Simulation summary

Formula & Symmetry & Method & Remark & Result \\
\hline
Sr2CaBi2 & P-3m1 & r2SCAN+rVV10 & - & average volume per atom 38.1 Å³/atom \\
Ga4NPAs2 & P-4m2 & r²SCAN & without LO-TO splitting & highest phonon wavenumber at q = 0 (without LO–TO splitting) 454 cm-1 \\